Computed values

formula, space group, functional, ⟨q_Bader⟩(Li) [e], ⟨q_Bader⟩(Cd) [e], ⟨q_Bader⟩(In) [e]
orthorhombic Li6CdIn, Amm2, r2SCAN, 0.84, -2.35, -2.66